Computed values

At the r²SCAN+rVV10 level, MgIn2Se4 (magnesium indium selenide) in Imma, No. 74 shows a magnetic moment of 0.00 μB per formula unit.
According to r²SCAN, KTlRhF6 (potassium thallium rhodium fluoride) in P312, No. 149 has a net magnetic moment of 0.00 μB per formula unit.